First-principles data

Within r²SCAN, Li₂ZnBr₄ (Pnma) is found to have an E_hull of 3 meV atom⁻¹, an atomisation energy per atom of 2.86 eV atom⁻¹ and a ρ of 3.82 g cm⁻³.

Within r²SCAN+U, hexagonal FeScO₃ is found to have an E_hull of 23 meV atom⁻¹ and a ρ of 4.44 g cm⁻³.

Mg₃CrBr₈ (C2/m) was studied in r²SCAN+U+rVV10, where its E_hull equals 10 meV atom⁻¹ and its ρ equals 3.99 g cm⁻³.

Within r²SCAN+rVV10, C12H14N4O4Zn (C2/c) is found to have an E_hull of 168 meV atom⁻¹, an atomisation energy per atom of 4.83 eV atom⁻¹ and a ρ of 1.67 g cm⁻³.